DFT results

- HoCo3Cu2 [P6/mmm]: PBEsol electrical resistivity along the a axis at 300 K 28 micro-ohm cm, electrical resistivity along the c axis at 300 K 43 micro-ohm cm
- glassy SnO2-Al2O3-In2O3-Ga2O3 (molar ratio 45:19.4:18.6:17.1): r2SCAN+rVV10 (remark: a learned potential made the glass; this method failed its lab check; its conductivities tend to be low) AF thermal conductivity at 100 K 0.426 W/mK, AF thermal conductivity at 150 K 0.586 W/mK, AF thermal conductivity at 200 K 0.701 W/mK, AF thermal conductivity at 250 K 0.783 W/mK, AF thermal conductivity at 400 K 0.914 W/mK, AF thermal conductivity at 500 K 0.954 W/mK
- SrCuGa [P213]: r2SCAN ε_2^inter(0.5 eV) 54, ε_2^inter(0.75 eV) 40, ε_2^inter(1 eV) 22, ε_2^inter(1.25 eV) 27, ε_2^inter(1.5 eV) 34, ε_2^inter(2 eV) 19
- HfZrW2Se2Te6 [Pm]: vdW-DF electronic DOS in a window of about ±0.4 eV centered on the Fermi energy 0.627 states/eV per atom
- NaLiCo2O4 [R-3m], superlattice, 1/1 stacking: r2SCAN mean κ_lat (T = 300 K) 27.06 W/mK, κ_lat ⊥ c at 300 K 37.03 W/mK, orientation-averaged phonon thermal conductivity at 300 K for isotopically pure material 27.39 W/mK
- Bi3O4At [P4/mmm]: r2SCAN zz component of the O electric-field-gradient tensor in its principal axis system 5.60 ×10²¹ V/m², EFG asymmetry (O) 0.74, absolute value of eQV_zz/h at the oxygen nucleus 3.47 MHz, highest NQR transition frequency for O 0.959 MHz, zz component of the At electric-field-gradient tensor in its principal axis system 26.2 ×10²¹ V/m², EFG asymmetry (At) 0.00
- Fm-3m Li2Se(110)/Pnma Sr3SiO(100): r2SCAN+rVV10 W_sep 0.746 J/m2, minimum interfacial distance 1.93 Å, interface dipole Δ 0.920 eV
- La2Cu2O5 [Pbam]: HSE06 calculated minimum direct band gap 3.27 eV
- NbCuZn11 [C2/m]: r2SCAN shortest Cu–Zn bond length 2.47 Å, shortest Zn–Zn bond length 2.48 Å, shortest Nb–Zn bond length 2.94 Å
- Fe6CoGe [Fm-3m]: r2SCAN crystallographic density D_x 8.08 g/cm3, energy above the convex hull of competing phases 109 meV/atom, atomisation energy per atom 4.57 eV per atom, D(E_F) 0.85 per eV per atom
- Na2SO3 [P-3], r2SCAN-optimized structure: AFQMC atomisation energy per atom 4.07 eV per atom [experimental value: cohesive energy = 2364 kJ/mol (enthalpy of atomisation at 298.15 K)]
- MgCd2ZnSe4 [I-4], (001) facet, terminated by Mg (out of MgCd), with 2 Se beneath, from the bulk band edges: r2SCAN+rVV10 surface electron affinity χ 5.54 eV
- stibioclaudetite (SbAsO3), Te(Sb), in the growth regime where the defect forms most readily: r2SCAN+rVV10 with HSE06 band edges formation energy at the VBM for charge state +1 -0.97 eV, formation energy at the VBM for charge state 0 2.12 eV, formation energy at the VBM for charge state -1 4.86 eV, formation energy at the VBM for charge state -2 8.59 eV, formation energy at the VBM for charge state -3 11.74 eV
- layered antiperovskite Li7O2Br3: r2SCAN + spin-orbit coupling VB spin splitting 0.00 meV, valence-band spin-splitting constant 0.00 eV Å, CB spin splitting 0.00 meV, k-linear conduction-band spin-splitting coefficient 0.00 eV Å
- SrSbF7 [P-1], at 300 K: r2SCAN median mean free path of heat-carrying phonons 7.1 nm, median group velocity of heat-carrying phonons 2.0 km/s, median lifetime of heat-carrying phonons 3.4 ps
- Ca3HfO5 [C2/m]: r2SCAN V/N 14.4 Å³ per atom
- LaRh2Cu4 [I4/mmm]: r2SCAN ε_2^inter(3 eV) 13, ε_2^inter(5 eV) 6.8
- Ti8Fe2ZnCd [I4/mmm]: AM05 electronic DOS in a window of about ±0.4 eV centered on the Fermi energy 0.821 states/eV per atom
- YMnF6 [Fm-3m]: PBEsol V/N 17.0 Å³ per atom
- RbSc3F10 [Pmma]: r2SCAN + spin-orbit coupling VB spin splitting 0.00 meV, valence-band spin-splitting constant 0.00 eV Å, CB spin splitting 0.00 meV, k-linear conduction-band spin-splitting coefficient 0.00 eV Å
- SmIrSb [Pnma]: r2SCAN ε_2^inter(3 eV) 13, ε_2^inter(5 eV) 10
- film of Rh2Ge on InP(001): r2SCAN interfacial energy 0.15 J/m2
- KNa2VF6 [P2_1/c]: HSE06 largest magnitude of the magnetisation integrated over one V-centred atomic sphere 1.53 μ_B
- Mg2Nb2O7 [C2/m], electrons: r2SCAN + spin-orbit coupling peak τ-scaled power factor σS²/τ at 300 K 6.3 ×10¹⁰ W/(m K² s), peak τ-scaled power factor σS²/τ at 600 K 12 ×10¹⁰ W/(m K² s), peak τ-scaled power factor σS²/τ at 900 K 15 ×10¹⁰ W/(m K² s)
- FeGe2 [P4/mmm]: r2SCAN μ_0M_s 0.47 T, degree of spin polarisation at the Fermi energy -7 %
- KB6 [Pm-3m]: PBE lattice parameter a 4.223 Å [experimental value: a = 4.232 Å]
- NiAs-type MnSb [P6_3/mmc]: r2SCAN + spin-orbit coupling anisotropy constant K -0.23 MJ/m³, MAE -0.063 meV per magnetic atom, net spin magnetization 1.00 T [experimental value: saturation magnetisation = 0.89 T (293 K)]
- a-SiO2 covered by NbPt: r2SCAN with HSE06 band edges (remark: a learned potential made the glass; doubtful) p-type barrier height 4.973 eV
- Pnma SrCO3(001)/R-3m Ba3V2O8(0001) heterojunction: r2SCAN+rVV10 with HSE06 band edges valence band offset of SrCO3 with respect to Ba3V2O8 -0.271 eV, conduction band offset of SrCO3 with respect to Ba3V2O8 0.790 eV
- CoRuAlSi [P4mm]: r2SCAN E_f -0.63 eV per atom
- Cs2NpO2S2 [C2/m]: r2SCAN+rVV10 distance to the convex hull 47 meV/atom, atomisation energy per atom 4.82 eV per atom, crystallographic density D_x 5.31 g/cm3, formation energy with SOC -2.225 eV per atom
- BaZnFeF7 [P2_1/c]: r2SCAN+U elastic stiffness C11 87.2 GPa, elastic stiffness C12 50.8 GPa, elastic stiffness C13 45.5 GPa, elastic stiffness C22 105 GPa, elastic stiffness C23 43.7 GPa, elastic stiffness C33 119 GPa